hexagonal Gd2O3, (0001) slab, 11.9 Å slab / DFT (PBE) / nearest-neighbor distance averaged over all atoms: 2.327 Å / slab thickness between the outermost nuclei: 10.24 Å / shortest interatomic contact: 2.252 Å
tetragonal Ca4UO5 (space group I4/m, No. 87) / r²SCAN+U / E_f: -3.02 eV atom⁻¹
monoclinic Cs3GdO3 (space group C2/m, No. 12) / DFT (r2SCAN) / volume: 27.4 Å3/atom
trigonal SnSi5 (space group P-3m1, No. 164) / DFT (PBEsol) / density of electronic states g(E) within roughly 0.4 eV on either side of the Fermi level: 0.101 states/eV per atom
HfMg2B6 (space group R-3m) / DFT (PBEsol) / density of electronic states g(E) within roughly 0.4 eV on either side of the Fermi level: 0.232 states/eV per atom / GH: 155.8 GPa / modulus of elasticity (Hill average): 366.3 GPa / max. Γ phonon freq. (computed cell): 792.3 cm⁻¹ / enthalpy of mixing ΔH_mix from the P6/mmm end members MgB2 and HfB2: 70.47 meV per atom / Hill-averaged Poisson ratio: 0.175
rhombohedral PtBrCl (space group R-3m, No. 166) / hybrid DFT (HSE06) / calculated bandgap energy: 2.76 eV
tetragonal Mg4O(AsO4)2 (space group P-4m2, No. 115) / DFT (PBE) / mass density: 2.27 g/cm³ / energy relative to competing phases: 181 meV per atom / atomisation energy per atom: 4.60 eV atom⁻¹
cubic TiO (space group Fm-3m, No. 225) / DFT (PBE) / total magnetic moment per atom: 0.00 μB per atom